Task: estimate the r2SCAN+rVV10 shifted to the HSE06 gap result for Ga₄GeSb₂Se (I4̄2m).
Answer: refractive index at 589 nm (across c) 4.31 and refractive index at 589 nm (along c) 4.66

Task: estimate the r2SCAN+rVV10 result for Ge2SiAs3 (C2/m).
Answer: energy of formation -0.07 eV/atom